First-principles data

1. Ti<sub>2</sub>GaSi [P2<sub>1</sub>/m]: r²SCAN energy above hull 33 meV/atom, cohesive energy 4.87 eV/atom, states at Fermi level 0.50 per eV per atom, unenhanced Sommerfeld coefficient 4.76 mJ/(mol K²), density 5.16 g/cm³
2. Au2InGa3 [P-1]: r²SCAN energy above hull 101 meV/atom, cohesive energy 3.11 eV/atom, states at Fermi level 0.32 per eV per atom, unenhanced Sommerfeld coefficient 4.50 mJ/(mol K²), density 10.24 g/cm³, formation energy with spin-orbit coupling -0.160 eV/atom
3. CaNi2Sn2 [I4/mmm]: r²SCAN energy above hull 54 meV/atom, cohesive energy 3.94 eV/atom, states at Fermi level 0.60 per eV per atom, unenhanced Sommerfeld coefficient 7.10 mJ/(mol K²), density 6.46 g/cm³, formation energy with spin-orbit coupling -0.361 eV/atom
4. Zr<sub>3</sub>Pd<sub>2</sub>Al [P4/mmm]: r²SCAN energy above hull 93 meV/atom, cohesive energy 5.36 eV/atom, states at Fermi level 0.91 per eV per atom, unenhanced Sommerfeld coefficient 12.84 mJ/(mol K²), density 7.69 g/cm³
5. Pt<sub>8</sub>Ge<sub>2</sub>B [C2/m]: r²SCAN energy above hull 92 meV/atom, cohesive energy 5.63 eV/atom, states at Fermi level 0.35 per eV per atom, unenhanced Sommerfeld coefficient 9.0 mJ/(mol K²), density 17.07 g/cm³, formation energy with spin-orbit coupling -0.186 eV/atom
6. Ca<sub>2</sub>Pd<sub>4</sub>CuSb<sub>3</sub> [P-4m2]: r²SCAN energy above hull 51 meV/atom, cohesive energy 3.91 eV/atom, states at Fermi level 0.44 per eV per atom, unenhanced Sommerfeld coefficient 10.4 mJ/(mol K²), density 7.34 g/cm³, formation energy with spin-orbit coupling -0.695 eV/atom
7. SrNi<sub>6</sub>Cu<sub>6</sub> [Immm]: r²SCAN energy above hull 71 meV/atom, cohesive energy 4.04 eV/atom, states at Fermi level 0.62 per eV per atom, unenhanced Sommerfeld coefficient 19.1 mJ/(mol K²), density 8.30 g/cm³
8. LaCu<sub>3</sub>Ga<sub>2</sub> [P6<sub>3</sub>/mmc]: r²SCAN energy above hull 55 meV/atom, cohesive energy 3.90 eV/atom, states at Fermi level 0.43 per eV per atom, unenhanced Sommerfeld coefficient 6.06 mJ/(mol K²), density 7.46 g/cm³
9. ScHf [P-6m2]: r²SCAN energy above hull 39 meV/atom, cohesive energy 5.16 eV/atom, states at Fermi level 1.12 per eV per atom, unenhanced Sommerfeld coefficient 5.28 mJ/(mol K²), density 8.00 g/cm³, formation energy with spin-orbit coupling 0.029 eV/atom
10. K2Na2AcO4 [C2/m]: r²SCAN energy above hull 71 meV/atom, cohesive energy 3.96 eV/atom, states at Fermi level 0.60 per eV per atom, unenhanced Sommerfeld coefficient 12.78 mJ/(mol K²), density 3.92 g/cm³, formation energy with spin-orbit coupling -1.892 eV/atom
11. NbAsSe<sub>3</sub> [Pnma]: r2SCAN+rVV10 energy above hull 97 meV/atom, cohesive energy 4.14 eV/atom, states at Fermi level 0.33 per eV per atom, unenhanced Sommerfeld coefficient 3.95 mJ/(mol K²), density 5.38 g/cm³
12. Ba13Bi11O36 [P-1]: r²SCAN energy above hull 2 meV/atom, cohesive energy 4.60 eV/atom, states at Fermi level 0.13 per eV per atom, unenhanced Sommerfeld coefficient 18.6 mJ/(mol K²), density 7.71 g/cm³, formation energy with spin-orbit coupling -1.944 eV/atom
13. Mg<sub>6</sub>IrZn<sub>12</sub> [R-3]: r²SCAN energy above hull 91 meV/atom, cohesive energy 1.98 eV/atom, states at Fermi level 0.29 per eV per atom, unenhanced Sommerfeld coefficient 12.9 mJ/(mol K²), density 5.99 g/cm³, formation energy with spin-orbit coupling -0.134 eV/atom
14. Mn<sub>2</sub>Rh<sub>5</sub>SnB<sub>2</sub> [P4/mbm]: r²SCAN energy above hull 0.0 meV/atom, cohesive energy 5.45 eV/atom, states at Fermi level 0.19 per eV per atom, unenhanced Sommerfeld coefficient 4.6 mJ/(mol K²), density 9.57 g/cm³, formation energy with spin-orbit coupling -0.515 eV/atom
15. AgCu2IrCl8 [P-1]: r2SCAN+U energy above hull 49 meV/atom, states at Fermi level 0.52 per eV per atom, unenhanced Sommerfeld coefficient 14.6 mJ/(mol K²), density 4.34 g/cm³, formation energy with spin-orbit coupling -0.675 eV/atom
16. NaLi<sub>4</sub>Zn<sub>3</sub>F<sub>12</sub> [Im-3]: r²SCAN energy above hull 55 meV/atom, cohesive energy 3.80 eV/atom, states at Fermi level 0.75 per eV per atom, unenhanced Sommerfeld coefficient 35.6 mJ/(mol K²), density 3.94 g/cm³